First-principles data

We ran r2SCAN on NaSe$_2$F$_2$ (space group C2/m, monoclinic) and found that its cell volume V is 184.9 Å³ and its number of formula units Z is 2. When Y2Co2Zn (space group Immm) is calculated with PBEsol, the volume of the conventional unit cell (Z = 2) is 175.1 Å³. We ran PBEsol on AlCoSi (space group P4/nmm, tetragonal) and found that its conventional cell volume is 78.12 Å³ and its number of atoms in the cell is 6. When VMnCsCl$_6$ (space group P312, trigonal) is calculated with PBEsol, the unit cell volume (9 atoms) is 266.9 Å³ and the volume per atom is 29.66 Å³. We ran r2SCAN+rVV10 on Cs6Ho21S34Cl (space group C2/m) and found that its unit cell volume is 3334 Å³ and its number of atoms in the cell is 124. When Sn$_2$TiZr$_4$Sb$_2$ (space group C222$_1$, orthorhombic) is calculated with r2SCAN, the unit cell volume is 783.4 Å³ and the number of formula units Z is 4. We ran r2SCAN on Y5Pd2Cd (space group I4/mcm) and found that its unit cell volume is 832.6 Å³ and its number of atoms in the cell is 32. When WGe$_2$ (space group Fddd, orthorhombic) is calculated with HSE06, the conventional cell volume (Z = 8) is 360.0 Å³ and the volume per atom is 15.00 Å³. When CO$_2$-I is calculated with rVV10, the conventional cell volume (12 atoms) is 166.9 Å³ and the volume per atom is 13.91 Å³. When Hf$_4$N$_3$ (space group I4/mmm, tetragonal) is calculated with r2SCAN, the cell volume V (14 atoms) is 185.3 Å³. When paraelectric NbLiO$_3$ (space group R$\bar{3}$c, rhombohedral) is calculated with PET-MAD-S 1.6 (machine-learned potential), the volume of the unit cell (hexagonal axes, Z = 6) is 318.2 Å³. We ran MACE-MPA-0 (machine-learned potential) on Ag and found that its cell volume is 72.07 Å³, its number of atoms in the cell is 4 and its volume per atom is 18.02 Å³. When PaLaO$_4$ (space group R$\bar{3}$m, rhombohedral) is calculated with HSE06, the volume of the conventional unit cell (hexagonal axes, Z = 3) is 251.5 Å³. When Al$_3$S$_4$ (space group C2/m, monoclinic) is calculated with PBEsol, the unit cell volume is 242.6 Å³ and the number of atoms in the cell is 14. We ran r2SCAN on CrScB$_4$ (space group Pbam, orthorhombic) and found that its cell volume V is 215.5 Å³ and its number of formula units Z is 4. We ran PBEsol on Au2In (space group C2/m) and found that its cell volume V is 224.9 Å³ and its number of formula units Z is 4.